Simulation summary

Be1 S2 Zn1 (space group Cm, monoclinic) by r2SCAN meta-GGA → mean electron mass 0.42 electron masses
Be2 Ca1 P2 (space group P-3m1, trigonal) by r2SCAN meta-GGA → mean electron mass 0.45 electron masses